1. GaAl (R-3m): PET-OMat-S (machine-learned potential) volume of the unit cell (hexagonal axes) 105.3 Å³, number of formula units Z 3